{"compound": "In2Mg2S5", "space_group": "P-3m1, No. 164", "method": "r²SCAN+rVV10", "unit cell volume (9 atoms) [Å³]": 200.2}
{"compound": "Fe2Ni2PdPt", "space_group": "P2/m, No. 10", "method": "PBE", "unit cell volume (Z = 1) [Å³]": 78.15}
{"compound": "LaCd", "space_group": "Cmcm", "method": "PBEsol", "unit cell volume [Å³]": 225.4, "number of formula units Z": 4}
{"compound": "Ag3Bi2O6Cl", "space_group": "P-31m", "method": "r²SCAN+rVV10", "unit cell volume [Å³]": 197.4, "number of formula units Z": 1}
{"compound": "ordered Mg0.5Hg0.25Zn0.25Se0.25S0.75", "space_group": "Cm, No. 8", "method": "HSE06", "unit cell volume (16 atoms) [Å³]": 375.9, "volume per atom [Å³]": 23.50}
{"compound": "Co4MoTa5", "space_group": "P4/mmm, No. 123", "method": "EAM (force field)", "unit cell volume (10 atoms) [Å³]": 147.6}
{"compound": "AsBiSe2Te", "space_group": "C2/m, No. 12", "method": "rev-vdW-DF2", "unit cell volume (20 atoms) [Å³]": 549.9}
{"compound": "O3Y2", "space_group": "R-3c, No. 167", "method": "LDA", "unit cell volume (hexagonal axes) [Å³]": 417.9, "number of atoms in the cell": 30}
{"compound": "NaPaS3", "space_group": "R-3", "method": "r²SCAN+rVV10", "unit cell volume (hexagonal axes, 30 atoms) [Å³]": 779.4}
{"compound": "Se2Si", "space_group": "P3121, No. 152", "method": "PBE", "unit cell volume (9 atoms) [Å³]": 238.6, "volume per atom [Å³]": 26.52}
{"compound": "Ba4Cd", "space_group": "I4/mmm, No. 139", "method": "r2SCAN", "unit cell volume (10 atoms) [Å³]": 550.9}
{"compound": "Cu5Sn", "space_group": "R32, No. 155", "method": "LDA", "unit cell volume (hexagonal axes) [Å³]": 224.8, "number of formula units Z": 3}
{"compound": "ordered SrTe0.4S0.4Se0.2", "space_group": "C2/m, No. 12", "method": "SevenNet-0 (machine-learned potential)", "unit cell volume (20 atoms) [Å³]": 652.1, "volume per atom [Å³]": 32.61}
{"compound": "BaFMgN", "space_group": "P4/nmm, No. 129", "method": "r2SCAN", "unit cell volume [Å³]": 135.3, "number of formula units Z": 2, "volume per atom [Å³]": 16.91}
{"compound": "1T-SiTe2", "method": "r²SCAN+rVV10", "unit cell volume [Å³]": 83.73, "number of atoms in the cell": 3, "volume per atom [Å³]": 27.91}
{"compound": "NiW2O6", "space_group": "P42/mnm", "method": "r2SCAN", "unit cell volume (Z = 2) [Å³]": 192.2, "volume per atom [Å³]": 10.68}
{"compound": "CoNiIn2", "space_group": "P4/mmm", "method": "r2SCAN", "remark": "doubtful", "unit cell volume (4 atoms) [Å³]": 61.00}
{"compound": "CoPd3", "space_group": "P4/mmm, No. 123", "method": "PBEsol", "unit cell volume (4 atoms) [Å³]": 54.62}
{"compound": "Bi2SSe2", "space_group": "Pnma, No. 62", "method": "r²SCAN+rVV10", "unit cell volume [Å³]": 550.6, "number of atoms in the cell": 20, "volume per atom [Å³]": 27.53}
{"compound": "CoPdSn4", "space_group": "P4/mmm", "method": "RPBE", "unit cell volume (6 atoms) [Å³]": 134.2}
{"compound": "omeiite (OsAs2)", "space_group": "Pnnm", "method": "vdW-DF3-opt2", "unit cell volume [Å³]": 103.0, "number of formula units Z": 2}
{"compound": "CdHgSeTe", "space_group": "R3m", "method": "Stillinger-Weber (force field)", "unit cell volume (hexagonal axes) [Å³]": 370.7, "number of formula units Z": 3}
{"compound": "Pt3InSb", "space_group": "P-6m2", "method": "WC", "unit cell volume (Z = 1) [Å³]": 95.09, "volume per atom [Å³]": 19.02}
{"compound": "Pt2Se6V", "space_group": "P-3m1, No. 164", "method": "PBE+D3(BJ)", "unit cell volume [Å³]": 180.3, "number of formula units Z": 1}
{"compound": "Ge3PbSi2", "space_group": "I-4m2, No. 119", "method": "PBE", "unit cell volume (Z = 2) [Å³]": 303.5, "volume per atom [Å³]": 25.30}
{"compound": "LiNZn", "space_group": "P-43m, No. 215", "method": "revPBE+D3(BJ)", "unit cell volume [Å³]": 116.2, "number of formula units Z": 4}
{"compound": "Nb6Os4Re3Ta5", "space_group": "Cmmm, No. 65", "method": "r2SCAN", "unit cell volume (36 atoms) [Å³]": 591.5}
{"compound": "PtSe4Ti", "space_group": "P-3m1, No. 164", "method": "rev-vdW-DF2", "unit cell volume (6 atoms) [Å³]": 129.0, "volume per atom [Å³]": 21.50}
{"compound": "Np3Rb3Se8Sn", "space_group": "P2/m, No. 10", "method": "r²SCAN+rVV10", "unit cell volume [Å³]": 990.3, "number of atoms in the cell": 30, "volume per atom [Å³]": 33.01}
{"compound": "SrCuS2O6", "space_group": "P-1", "method": "r2SCAN", "unit cell volume [Å³]": 1080, "number of formula units Z": 8}
{"compound": "Cd3Y3PtCu2", "space_group": "P-62m", "method": "PET-OMat-S (machine-learned potential)", "unit cell volume (9 atoms) [Å³]": 194.9}
{"compound": "marcasite-type RuSb2", "method": "r2SCAN", "unit cell volume (Z = 2) [Å³]": 128.9}